Computed values

1. BaCuO2 (Cmcm): r2SCAN+U with independent particles and r2SCAN+U's gap, where absorption reaches 1 per μm optical absorption edge taken at α = 1 μm⁻¹ 1.88 eV
2. CuSbTeSe (Pnma): r2SCAN with independent particles and HSE06's gap, where absorption reaches 1 per μm (remark: by direct transitions alone, 0.17 eV above the indirect gap) optical absorption edge taken at α = 1 μm⁻¹ 1.31 eV
3. Cs<sub>3</sub>PdO<sub>2</sub> (P4<sub>2</sub>/mnm), gap: HSE06, wavelength: 589, thickness: 500: r2SCAN with independent particles and HSE06's gap, where absorption reaches 1 per μm (remark: by direct transitions alone, 1.78 eV above the indirect gap) optical absorption edge taken at α = 1 μm⁻¹ 3.29 eV